Calculated properties

BiNi2TaRe2O14 (P3) by r²SCAN+U+rVV10 -> volume of the conventional unit cell 272.4 Å³, number of atoms in the cell 20
SrCaSn (Pnma) by HSE06+D3 -> volume of the conventional unit cell 395.8 Å³, number of atoms in the cell 12
ZrFeH3 (Cmcm) by GGA-PBEsol -> volume of the conventional unit cell 153.8 Å³, number of formula units Z 4, volume per atom 7.690 Å³
LuAcS3 (Cmcm) by r²SCAN -> volume of the conventional unit cell (Z = 4) 496.0 Å³
LaYPd2 (Amm2) by GGA-PBEsol -> volume of the conventional unit cell 184.2 Å³, number of atoms in the cell 8
TaMoCo2 (Cmmm) by PET-OMat-S (machine-learned potential) -> volume of the conventional unit cell (8 atoms) 108.1 Å³
zinc-blende GaSb (F-43m) by GGA-PBE -> volume of the conventional unit cell 242.2 Å³, number of atoms in the cell 8
Ti5Al3N8 (C2/m) by r²SCAN -> volume of the conventional unit cell 291.2 Å³, number of formula units Z 2, volume per atom 9.099 Å³
Ba2AuP (Fm-3m) by r²SCAN -> volume of the conventional unit cell 488.7 Å³, number of atoms in the cell 16
Nb2Pd3Se8 (Pbam) by r²SCAN+rVV10 -> volume of the conventional unit cell 580.6 Å³, number of atoms in the cell 26
In2GaAlAs4 (Pm) by GGA-PBE -> volume of the conventional unit cell (8 atoms) 212.2 Å³
Zn2Sn3O8 (C2/m) by r²SCAN -> volume of the conventional unit cell (Z = 2) 321.1 Å³, volume per atom 12.35 Å³
MnFeGe (P-3m1) by r²SCAN -> volume of the conventional unit cell (Z = 2) 78.72 Å³
indium(I) chloride (Pa-3) by r²SCAN+rVV10 -> volume of the conventional unit cell (16 atoms) 440.6 Å³
LiO4I (I41/a) by PBEsol+D3 -> volume of the conventional unit cell (24 atoms) 282.7 Å³
aluminum antimonide (P42/mnm) by optB88-vdW -> volume of the conventional unit cell (Z = 4) 254.3 Å³, volume per atom 31.79 Å³
lead fluorosilicate (C2/c) by r²SCAN+rVV10 -> volume of the conventional unit cell (32 atoms) 384.3 Å³
monoclinic aluminum niobate by r²SCAN -> volume of the conventional unit cell (Z = 4) 282.2 Å³, volume per atom 11.76 Å³
Hf2N2S (P-3m1) by r²SCAN -> volume of the conventional unit cell 70.61 Å³, number of atoms in the cell 5
selenium dioxide (Pmc21) by PET-OMat-S+D3(BJ) (machine-learned potential) -> volume of the conventional unit cell 175.3 Å³, number of formula units Z 4
Sr2BN2F (Pnma) by r²SCAN -> volume of the conventional unit cell (24 atoms) 397.7 Å³
Ga5P3As2 (Imm2) by MACE-MPA-0+D3(BJ) (machine-learned potential) -> volume of the conventional unit cell 424.7 Å³, number of formula units Z 2
VZr2Se3S3 (P1) by r²SCAN+D3(BJ) -> volume of the conventional unit cell 203.1 Å³, number of formula units Z 1
TeSeO4 (Ima2) by PET-OMAD-S (machine-learned potential) -> volume of the conventional unit cell (24 atoms) 370.7 Å³, volume per atom 15.45 Å³
C6H22Br4N2Sn (P-1) by rVV10 -> volume of the conventional unit cell 400.7 Å³, number of formula units Z 1, volume per atom 11.45 Å³
lithium tetrachloroaluminate (P-42c) by r²SCAN+rVV10 -> volume of the conventional unit cell (12 atoms) 298.4 Å³
cesium tetrafluoroborate (I-42m) by r²SCAN+rVV10 -> volume of the conventional unit cell (Z = 2) 240.0 Å³, volume per atom 20.00 Å³
Th2CoSi3 (P6/mmm) by r²SCAN -> volume of the conventional unit cell (12 atoms) 237.1 Å³
Ti2Mo2SSe7 (P3m1) by GFN1-xTB (tight binding) (remark: doubtful: it relaxed to a cell whose proportions differ from the given one's by over 8%) -> volume of the conventional unit cell 234.3 Å³, number of formula units Z 1, volume per atom 19.52 Å³
fergusonite YNbO4 (C2/c) by MACE-MPA-0 (machine-learned potential) -> volume of the conventional unit cell 308.8 Å³, number of atoms in the cell 24
Zr3Ni2 (Immm) by r²SCAN -> volume of the conventional unit cell (10 atoms) 181.6 Å³, volume per atom 18.16 Å³
LiZnGe (F-43m) by rev-vdW-DF2 -> volume of the conventional unit cell (12 atoms) 205.6 Å³